First-principles data

[r²SCAN+U] CaFeTeO6 [P312]: calculated Eg = 0.5 eV
[r²SCAN+rVV10 shifted to the HSE06 gap] Rb3PaSe8 [I-42m]: n⊥c (λ = 589 nm) = 2.52, nc(589 nm) = 2.92
[LDA] hcp Ni [P63/mmc], (11-20) facet, 4.9-Å-thick slab: vacuum work function = 4.9 eV [measured: Ni (Fm-3m): work function 5.04 eV]
[HSE06] amorphous GeO2, Zn on Ge's site (remark: this method missed its lab check; a learned potential made the glass; only 3 of 6 sites gave a value): standard deviation of the vertical -1 → 0 trap level above the valence band edge, taken over sites = 0.03 eV
[r²SCAN+rVV10] (NH4)2Cd3(SO4)3(OH)2·2H2O [Cmc21]: N 2p orbital occupancy per atom = 4.2, DOS-weighted average of E − E_VBM over occupied N 2p states = -7.11 eV, H 1s orbital occupancy per atom = 0.4, DOS-weighted average of E − E_VBM over occupied H 1s states = -7.13 eV, Cd 4d orbital occupancy per atom = 10, DOS-weighted average of E − E_VBM over occupied Cd 4d states = -5.79 eV
[HSE06] SrZn(SO4)2 [R-3]: ε∞ = 2.75, refractive index = 1.66, linear birefringence = 0.019, sub-gap reflectivity R = 0.061, αe = 12.4 Å³ per formula unit
[BEEF-vdW] Ba2CoLiN [P4/mmm], constrained to the Ba2CoAgN lattice: net magnetization = 0.0 μ_B/atom
[r2SCAN] NiHf2S4 [Cm]: bandgap pressure coefficient αP = -24.1 meV/GPa, calculated band-gap deformation potential dE_g/d ln V = 1.89 eV, calculated rate of change of the minimum vertical gap with the natural logarithm of volume = 1.46 eV, bulk modulus = 78.5 GPa
[r²SCAN+rVV10] Lu-doped HfO2 glass (18 cation % Lu) (remark: a learned potential made the glass; this method failed its lab check; its conductivities tend to be low): κAF at 100 K = 0.418 W/m-K, κAF at 150 K = 0.576 W/m-K, κAF at 200 K = 0.697 W/m-K, κAF at 250 K = 0.785 W/m-K, κAF at 400 K = 0.926 W/m-K, κAF at 500 K = 0.970 W/m-K
[PBEsol] Ni3Ag6Sn2Bi [P3m1], on the lattice of Ni3Cu6Sn2Bi: density of states within about 0.4 eV of the Fermi energy = 0.352 states/eV per atom
[r2SCAN] Ca2FeCu2ZnAs4 [P3m1]: signed distance to the hull of all other phases (positive above) = 47 meV atom⁻¹, cohesive energy (E_coh) = 3.57 eV/atom, density of states at the Fermi level = 0.28 per eV per atom
[r2SCAN] V2Pd9Te [P4/mmm]: mean net atomic charge of V from Bader analysis = 1.29 e, mean net atomic charge of Pd from Bader analysis = -0.31 e, mean net atomic charge of Te from Bader analysis = 0.21 e